Computed values

rhombohedral Pd20Te7 (No. 148) was studied in r²SCAN+rVV10, where its unit-cell volume (hexagonal axes) equals 1373 Å³ and its number of atoms in the cell equals 81. rhombohedral In3GaPAs3 (No. 160) was studied in HSE06, where its volume of the unit cell (hexagonal axes) equals 634.1 Å³ and its number of atoms in the cell equals 24. Within PBE+D3(BJ), monoclinic InLiP2O6 (No. 5) is found to have a volume of the conventional unit cell (Z = 2) of 237.9 Å³ and a volume per atom of 11.89 Å³. Within MACE-MPA-0 (machine-learned potential), tetragonal Pu3Sn (No. 99) (remark: doubtful) is found to have a cell volume (Z = 1) of 103.4 Å³. trigonal BaNa2S2 (No. 164) was studied in PBEsol, where its unit cell volume equals 132.3 Å³ and its number of atoms in the cell equals 5. Ag3InAl2Se6 (I-4) was studied in MACE-MPA-0 (machine-learned potential), where its unit cell volume (Z = 4) equals 1276 Å³. Within MACE-MPA-0 (machine-learned potential), YScTa2O8 (I-4) is found to have a unit cell volume of 289.2 Å³ and a number of formula units Z of 2. orthorhombic Ga2HfO5 (No. 58) was studied in r2SCAN, where its cell volume V equals 434.6 Å³ and its number of atoms in the cell equals 32. Within r2SCAN, NaBi2FeS5 (Cccm) is found to have a unit-cell volume of 871.2 Å³, a number of atoms in the cell of 36 and a volume per atom of 24.20 Å³. tetragonal Sc4RuPt3 (No. 139) was studied in r2SCAN, where its volume of the conventional unit cell equals 276.6 Å³ and its number of formula units Z equals 2. Within PET-OMAD-S (machine-learned potential), tetragonal Cs4Ba3SrBi4 (No. 121) is found to have a unit-cell volume of 1252 Å³ and a number of formula units Z of 2. orthorhombic Ca5Pb2O8 (No. 71) was studied in r2SCAN, where its cell volume equals 460.2 Å³ and its number of formula units Z equals 2. Within r2SCAN, orthorhombic NaV3(PO4)3 (No. 46) is found to have a unit cell volume of 894.5 Å³ and a number of atoms in the cell of 76. Zr2Re12P7 (P-6) was studied in PBEsol, where its unit cell volume equals 301.3 Å³ and its number of formula units Z equals 1. Within r²SCAN+rVV10, CuAu-type NaBi is found to have a conventional cell volume (Z = 1) of 55.46 Å³. Within LDA, orthorhombic Ni6AlBi (No. 25) is found to have a volume of the unit cell of 94.57 Å³ and a number of formula units Z of 1.